DFT results

Q: What does HSE06+SOC give for InSb0.625P0.375/indium arsenide (substrate: GaSb(001))?
A: The conduction band offset (second layer relative to the first layer) is -0.521 eV, the valence band offset (first layer relative to the second layer) is 0.478 eV, the theoretical band gap E_g of the first layer is 0.305 eV and the theoretical band gap E_g of the second layer is 0.263 eV.

Q: What does r²SCAN give for Ta3NbIn2C2 (space group P3m1)?
A: The Ta–C nearest-neighbor distance is 2.17 Å, the Nb–C nearest-neighbor distance is 2.19 Å, the Ta–In nearest-neighbor distance is 3.02 Å and the Nb–In nearest-neighbor distance is 3.03 Å.

Q: What does r²SCAN give for Ba2Pt6ZnSi (barium platinum zinc silicide) (space group R-3m, No. 166)?
A: The ε_2 at 3 eV excluding the intraband (Drude) term is 13 and the ε_2 at 5 eV excluding the intraband (Drude) term is 5.6.

Q: What does r²SCAN give for Ag2ZnSiTe4 (space group I-4)?
A: The powder d_eff is 95.1 pm/V, the d_max for E(2ω) ∥ E(ω) is 130 pm/V and the Miller's delta is 0.168 pm/V.

Q: What does r2SCAN+U give for Li2MgCrF6 (lithium magnesium chromium fluoride) (space group P1, No. 1)?
A: The n-type DOS effective mass is 16 m_0, the effective density of states in the conduction band at 300 K is 1.5e+21 cm⁻³, the energy of the next same-spin conduction band above the lowest conduction band is 1.11 eV, the energy separation to the opposite-spin conduction band minimum is 1.09 eV, the hole effective mass m_p* is 24 m_0 and the hole density-of-states effective mass is 15 m_0.

Q: What does r2SCAN+SOC give for NbCoRuIn (space group F-43m)?
A: The Co orbital moment for magnetization along the c axis is 0.056 Bohr magnetons and the local orbital moment on Co for spin quantisation along the a axis is 0.053 Bohr magnetons.

Q: What does r²SCAN give for intermetallic NbV5Mo6 (space group Immm, No. 71)?
A: The Nb 4d PDOS at E_F (states/eV/Nb atom) is 0.36, the V 3d PDOS at E_F (states/eV/V atom) is 0.58 and the Mo 4d PDOS at E_F (states/eV/Mo atom) is 0.45.

Q: What does r2SCAN+rVV10 with HSE06 band edges give for an aluminum dopant on a silicon site in ordered SiSe0.5S1.5 (space group Cm, No. 8) (remark: further charges may be stable)?
A: The transition level ε(0/−1) measured from the VBM is 1.24 eV and the transition level ε(0/−1) measured down from the CBM is 2.25 eV.